Task: estimate the r2SCAN+rVV10 result for Ag2CdBr4 in I-4.
Answer: net magnetic moment 0.0 μB/atom

Q: What does r2SCAN meta-GGA give for Be₃FeTc₂ in P6₃/mmc?
A: The bulk modulus is 215 GPa.

Task: estimate the PBEsol+U+V (U and V by linear response) result for tetragonal spinel MnO₄V₂ in I4₁/a (element: V).
Answer: largest moment of an atom by PBEsol+U+V 4.06 μB

Task: estimate the r2SCAN meta-GGA result for orthorhombic TiNiSi in Pnma.
Answer: computed band gap 0.0 eV

Q: What does HSE06+D3 give for bismuth(III) chloride (BiCl₃) in R3̄?
A: The computed band gap is 4.0 eV.

Task: estimate the DFT (PBE) result for PdV₆ in R3̄.
Answer: volume 14 Å³/atom

Q: What does PET-MAD-S 1.6 (machine-learned potential) give for α-NbPd₃?
A: The formation energy is -0.4 eV/atom.

Q: What does r2SCAN meta-GGA give for ZnWO4 in P2/c?
A: The shear modulus is 55 GPa and the Young's modulus is 149 GPa.

Q: What does rev-vdW-DF2 give for AlB2-type niobium diboride (P = 8 GPa)?
A: The density of states within about 0.2 eV of the Fermi level is 0.333 states/eV per atom and the mean Fermi velocity is 8.394 10⁵ m/s.

Q: What does the Bethe-Salpeter equation (on r2SCAN's bands) give for AlGaO₃ in R3̄?
A: The binding energy of the lowest singlet exciton by the Bethe-Salpeter equation is 0.378 eV, the height of the first bright exciton above the lowest singlet is 0.000 meV, the total oscillator strength of the first bright exciton is 1.02 per nm³, the best-polarised oscillator strength of the first bright exciton is 3.1 per nm³ and the height of the lowest singlet exciton above the lowest triplet is 58.4 meV.

Task: estimate the isotropic Eliashberg theory in PBEsol result for TiS in P63/mmc.
Answer: superconducting temperature by isotropic Eliashberg theory 0.7 K

Q: What does DFT (PBEsol) give for AgAlNiTi in P4mm?
A: The bulk modulus is 136 GPa.